Computed values

At the r²SCAN level, orthorhombic MoW3Ru10Cu2 in #44 shows a volume of the conventional unit cell of 441.5 Å³ and a number of formula units Z of 2. According to r²SCAN, rhombohedral PbBiAlTiO6 in #160 has a volume of the conventional unit cell (hexagonal axes) of 359.7 Å³, a number of atoms in the cell of 30 and a volume per atom of 11.99 Å³. According to SevenNet-0 (machine-learned potential), Na5CuSb2 in R-3m has a volume of the conventional unit cell (hexagonal axes, Z = 3) of 634.0 Å³ and a volume per atom of 26.42 Å³. According to r²SCAN, triclinic Zr15O29(TeO3) in #1 has a volume of the conventional unit cell (Z = 1) of 572.6 Å³. At the MACE-MPA-0 (machine-learned potential) level, tetragonal Rb5AgO2S in #123 shows a volume of the conventional unit cell (Z = 1) of 294.0 Å³. According to rigid-ion Morse (force field), orthorhombic Ca2MnO3 in #71 has a volume of the conventional unit cell of 153.6 Å³ and a number of atoms in the cell of 12. According to GGA-PBEsol, monoclinic MgPb3TeSe3 in #6 has a volume of the conventional unit cell of 222.6 Å³ and a number of atoms in the cell of 8. At the B3LYP level, olivine Mg2SiO4 shows a volume of the conventional unit cell (Z = 4) of 294.8 Å³. According to GGA-PBE, kieserite-type ZnH2SeO5 has a volume of the conventional unit cell (Z = 4) of 407.7 Å³ and a volume per atom of 11.32 Å³. According to DFT-LDA, tetragonal Sn4SSe2Te in #99 has a volume of the conventional unit cell of 216.6 Å³ and a number of formula units Z of 1. According to GGA-PBE, orthorhombic HfVSi4 in #38 has a volume of the conventional unit cell (Z = 2) of 177.3 Å³ and a volume per atom of 14.78 Å³. At the MACE-MPA-0 (machine-learned potential) level, trigonal ordered LiBa0.5Ca0.5P in #164 shows a volume of the conventional unit cell of 132.6 Å³ and a number of atoms in the cell of 6. According to r2SCAN+rVV10, tetragonal GaZrCl in #129 has a volume of the conventional unit cell of 115.1 Å³ and a number of atoms in the cell of 6. At the r2SCAN+rVV10 level, Cs2Ag2ZrS4 in P42/mcm shows a volume of the conventional unit cell (Z = 2) of 512.5 Å³ and a volume per atom of 28.47 Å³. At the GGA-PBEsol level, cubic MoSe2 in #205 shows a volume of the conventional unit cell of 237.0 Å³ and a number of atoms in the cell of 12. At the GGA-PBEsol level, rhombohedral CaIn2CdCl6 in #146 shows a volume of the conventional unit cell (hexagonal axes, 30 atoms) of 836.7 Å³ and a volume per atom of 27.89 Å³. At the DFT-LDA level, tetragonal NbIr in #123 shows a volume of the conventional unit cell of 30.66 Å³, a number of atoms in the cell of 2 and a volume per atom of 15.33 Å³. According to HSEsol, hexagonal Cs3W2Br9 in #194 has a volume of the conventional unit cell of 925.7 Å³, a number of formula units Z of 2 and a volume per atom of 33.06 Å³. According to r²SCAN, hexagonal MoP in #194 has a volume of the conventional unit cell of 115.5 Å³, a number of formula units Z of 4 and a volume per atom of 14.44 Å³. At the MEAM (force field) level, FeCoNi2 in Pmm2 shows a volume of the conventional unit cell of 45.05 Å³ and a number of formula units Z of 1. According to optB86b-vdW, CsSnP in P63mc has a volume of the conventional unit cell (Z = 2) of 199.4 Å³ and a volume per atom of 33.23 Å³. At the SCAN+rVV10 level, orthorhombic NaKAuAs in #40 shows a volume of the conventional unit cell of 411.1 Å³ and a number of atoms in the cell of 16. According to HSE, Ag2ZnGa in Fmmm has a volume of the conventional unit cell of 265.7 Å³ and a number of atoms in the cell of 16. At the MACE-MPA-0 (machine-learned potential) level, zircon-type YVO4 shows a volume of the conventional unit cell of 334.7 Å³ and a number of atoms in the cell of 24.